DFT results

Within r²SCAN, hexagonal Ti5Sb3Se [P63/mcm] (remark: the magnetic order is undecided) is found to have a largest atomic moment of 0.09 μB, a magnetisation of 0.02 T, a size of the spin polarisation at Fermi level of 10 % and a lead of parallel spins over the best other order of 1 meV per magnetic atom.
When MnSi (P213) is measured, the ordered moment is 0.4 μB (cubic B20, for Mn, helimagnetic ordered state) and the saturation magnetisation is 0.205 T (B20, bulk). FeSi-type manganese monosilicide was studied in PBE, where its largest atomic moment equals 0.99 μB, its magnetisation equals 0.50 T, its size of the spin polarisation at Fermi level equals 65 % and its lead of parallel spins over the best other order equals 27 meV per magnetic atom.
rhombohedral CaEuNH [R-3m] was studied in r²SCAN (remark: the magnetic order is undecided), where its largest atomic moment equals 6.60 μB, its magnetisation equals 1.24 T and its lead of parallel spins over the best other order equals 0.0 meV per magnetic atom.
Within r²SCAN, cubic Mn2CoNi [Fm-3m] is found to have a largest atomic moment of 3.42 μB, a magnetisation of 2.20 T, a size of the spin polarisation at Fermi level of 74 % and a lead of parallel spins over the best other order of 165 meV per magnetic atom.